{"compound": "Ni2PtPd", "space_group": "P4/mmm", "method": "PBEsol+DMFT", "Sommerfeld coefficient γ [mJ/(mol K²)]": 38.948}
{"compound": "Pt3TcO6", "space_group": "Cmmm", "system": "(010) plane strained biaxially by +3%", "method": "PBEsol+DMFT", "Sommerfeld coefficient γ [mJ/(mol K²)]": 6.39}
{"compound": "Pd4Sr5", "space_group": "C2/m", "method": "r2SCAN", "energy above hull (E_hull) [meV/atom]": 22, "atomization energy per atom [eV atom⁻¹]": 3.37, "total DOS at the Fermi energy [per eV per atom]": 0.33, "γ_bare [mJ/(mol K²)]": 6.93, "density ρ [g/cm^3]": 5.29}
{"compound": "Ti12InGa3", "space_group": "Pmmm", "method": "r2SCAN", "energy above hull (E_hull) [meV/atom]": 18, "atomization energy per atom [eV atom⁻¹]": 4.49, "total DOS at the Fermi energy [per eV per atom]": 0.91, "γ_bare [mJ/(mol K²)]": 34.1, "density ρ [g/cm^3]": 5.57}
{"compound": "Cu5Pt6Ni", "space_group": "P2/m", "method": "r2SCAN", "energy above hull (E_hull) [meV/atom]": 26, "atomization energy per atom [eV atom⁻¹]": 5.00, "total DOS at the Fermi energy [per eV per atom]": 0.66, "γ_bare [mJ/(mol K²)]": 18.7, "density ρ [g/cm^3]": 15.95, "DFT+SOC formation energy [eV atom⁻¹]": -0.136}
{"compound": "Al2Co3Hf", "space_group": "P4/mmm", "method": "r2SCAN", "energy above hull (E_hull) [meV/atom]": 118, "atomization energy per atom [eV atom⁻¹]": 5.05, "total DOS at the Fermi energy [per eV per atom]": 0.29, "γ_bare [mJ/(mol K²)]": 4.14, "density ρ [g/cm^3]": 8.72, "DFT+SOC formation energy [eV atom⁻¹]": -0.434}
{"compound": "Al7Ru", "space_group": "P4/mmm", "method": "PBEsol+DMFT", "Sommerfeld coefficient γ [mJ/(mol K²)]": 7.704}
{"compound": "SnCu2BaS4", "space_group": "P3121", "method": "r2SCAN, harmonic, at constant volume", "harmonic heat capacity at 298 K by r2SCAN [J/(mol K)]": 185.6}